Computed values

r²SCAN gives ZrTiO4 (space group Pmma) a unit cell volume of 280.5 Å³, a number of atoms in the cell of 24 and a volume per atom of 11.69 Å³.
rev-vdW-DF2 predicts that ClSbSe (space group #156) has a volume of the unit cell (3 atoms) of 83.99 Å³ and a volume per atom of 28.00 Å³.
r²SCAN predicts that Cu4O9Y4 (space group #160) has a conventional cell volume (hexagonal axes, 51 atoms) of 738.0 Å³.
r²SCAN predicts that NbNi2Sb (space group #194) has a unit cell volume of 119.2 Å³, a number of formula units Z of 2 and a volume per atom of 14.90 Å³.
RPBE predicts that B2O10Pb4S (space group #14) has a unit-cell volume (Z = 4) of 1146 Å³.
HSE12+SOC gives CuGa2LaZn (space group #119) a conventional cell volume (Z = 2) of 192.8 Å³ and a volume per atom of 19.28 Å³.
PBE gives Co3O4 (space group Fd-3m) a volume of the conventional unit cell of 532.0 Å³ and a number of formula units Z of 8.
r²SCAN+D3(BJ) gives C20H13Br2N (space group #2) a unit-cell volume of 836.4 Å³ and a number of formula units Z of 2.